Simulation summary

| Compound | Symmetry | Theory | Result |
|---|---|---|---|
| hexagonal FrGaGe | P-6m2, hexagonal | r2SCAN | EFG asymmetry (Ge) 0.00 |
| tetragonal HfCoPt2 | I4/mmm, tetragonal | r2SCAN | EFG asymmetry (Hf) 0.00; cobalt electric field gradient (Vzz) -3.76 ×10²¹ V/m²; EFG asymmetry (Co) 0.00 |
| hexagonal LaPt3In3 | P6_3/m, hexagonal | r2SCAN | EFG asymmetry (La) 0.00; indium electric field gradient (Vzz) 15.9 ×10²¹ V/m²; EFG asymmetry (In) 0.32 |
| rhombohedral Mg2Co3Ni | R-3m, rhombohedral | r2SCAN | EFG asymmetry (Ni) 0.00; Ni quadrupolar coupling magnitude 9.92 MHz; highest Ni NQR frequency 4.96 MHz |
| tetragonal HfNiAu | I4mm, tetragonal | r2SCAN | EFG asymmetry (Hf) 0.00; nickel electric field gradient (Vzz) -3.37 ×10²¹ V/m²; EFG asymmetry (Ni) 0.00 |
| tetragonal TaNbRhIr | I-4m2, tetragonal | r2SCAN | EFG asymmetry (Ta) 0.00; EFG asymmetry (Nb) 0.00 |
| Ba8IrIn2 | C2/m | r2SCAN | EFG asymmetry (In) 0.72 |
| tetragonal Sc3HfIr12 | P4/mmm, tetragonal | r2SCAN | EFG asymmetry (Hf) 0.00 |
| cubic Yb4Al6PoO12 | I-43m, cubic | r2SCAN | EFG asymmetry (O) 0.49; O quadrupolar coupling magnitude 1.50 MHz; highest O NQR frequency 0.433 MHz |
| cubic Sc2InS4 | Fd-3m, cubic | r2SCAN | EFG asymmetry (S) 0.00; S quadrupolar coupling magnitude 12.3 MHz; highest S NQR frequency 6.15 MHz |
| tetragonal LiSrPdP2 | I-4m2, tetragonal | r2SCAN | EFG asymmetry (P) 0.85 |
| tetragonal NbPt3Al2 | P4/mmm, tetragonal | r2SCAN | EFG asymmetry (Nb) 0.00; aluminum electric field gradient (Vzz) -0.61 ×10²¹ V/m²; EFG asymmetry (Al) 0.00 |
| orthorhombic Y2ZrRhPt2Zn3 | Amm2, orthorhombic | r2SCAN | EFG asymmetry (Y) 0.99; zirconium electric field gradient (Vzz) 2.40 ×10²¹ V/m²; EFG asymmetry (Zr) 0.38; Zr quadrupolar coupling magnitude 10.2 MHz; highest Zr NQR frequency 2.99 MHz |
| Li2Ta2Ir2GaAl | P-4m2 | r2SCAN | EFG asymmetry (Al) 0.00; Al quadrupolar coupling magnitude 0.220 MHz; highest Al NQR frequency 0.066 MHz |
| La2IrGa8 | P4/mmm | r2SCAN | EFG asymmetry (La) 0.00 |
| RhPt3In | Cmcm | r2SCAN | EFG asymmetry (Rh) 0.18; indium electric field gradient (Vzz) -1.09 ×10²¹ V/m²; EFG asymmetry (In) 0.83; In quadrupolar coupling magnitude 20.3 MHz; highest In NQR frequency 3.19 MHz |